Computed values

formula  space group  functional  remark  result
Ta2Tl  I4/mmm  rSCAN  -  volume of the conventional unit cell (6 atoms) 117.4 Å³
AgGaSe2  P-4m2  TPSS  -  volume of the conventional unit cell (Z = 1) 101.8 Å³; volume per atom 25.46 Å³
Mn3O6Os  R3  r2SCAN+rVV10  -  volume of the conventional unit cell (hexagonal axes, Z = 3) 317.1 Å³
S3Ti  P21/m  HSE06+D3  -  volume of the conventional unit cell (Z = 2) 138.8 Å³
Al3As4Ga2N  R3m  GGA-PBEsol  -  volume of the conventional unit cell (hexagonal axes, 30 atoms) 602.7 Å³
cubic GaMo4S8  -  optB88-vdW  -  volume of the conventional unit cell 945.4 Å³; number of atoms in the cell 52
AlB5As6  Amm2  GFN1-xTB (tight binding)  -  volume of the conventional unit cell (24 atoms) 418.2 Å³; volume per atom 17.43 Å³
MnP-type GeNi  -  GGA-PBE  -  volume of the conventional unit cell (Z = 4) 109.8 Å³; volume per atom 13.73 Å³
jamesonite (FePb4S14Sb6)  -  r2SCAN+D3  D3 may have made this false  volume of the conventional unit cell 1208 Å³; number of formula units Z 2
Cu2PtTi  P21/m  GGA-PBEsol  -  volume of the conventional unit cell (8 atoms) 106.8 Å³; volume per atom 13.35 Å³
C2Ge2Ti3V  P3m1  DFT-LDA  -  volume of the conventional unit cell 98.56 Å³; number of formula units Z 1
B2 AuGd  -  GGA-PBE  -  volume of the conventional unit cell 48.50 Å³; number of atoms in the cell 2
F6NbY  P-1  r2SCAN+rVV10  -  volume of the conventional unit cell (Z = 4) 429.4 Å³
In7Ge2  P-31m  r2SCAN meta-GGA  -  volume of the conventional unit cell 222.8 Å³; number of atoms in the cell 9; volume per atom 24.75 Å³
Co4Ge4Zr3  Immm  r2SCAN meta-GGA  -  volume of the conventional unit cell 330.2 Å³; number of formula units Z 2
CeTi2O6  P-31m  r2SCAN meta-GGA  -  volume of the conventional unit cell (9 atoms) 109.1 Å³
B4Ti3  Immm  r2SCAN meta-GGA  -  volume of the conventional unit cell 135.5 Å³; number of atoms in the cell 14
CaKO4V  Cc  HSE06 hybrid DFT  -  volume of the conventional unit cell (28 atoms) 568.4 Å³
Cd3Se2Te2Zn  P3m1  Stillinger-Weber (force field)  -  volume of the conventional unit cell 233.2 Å³; number of formula units Z 1
wurtzite MgO  P63mc  r2SCAN meta-GGA  -  volume of the conventional unit cell (4 atoms) 46.95 Å³
PbSb  P4/mmm  r2SCAN+rVV10  -  volume of the conventional unit cell (2 atoms) 61.88 Å³
hexagonal CuS  -  GGA-PBEsol  -  volume of the conventional unit cell 198.1 Å³; number of formula units Z 6
Cs3ClBr2  P-3m1  DFT-LDA  -  volume of the conventional unit cell 250.2 Å³; number of formula units Z 1; volume per atom 41.70 Å³
SnTi5  Cmmm  HSE06 hybrid DFT  -  volume of the conventional unit cell (Z = 2) 212.5 Å³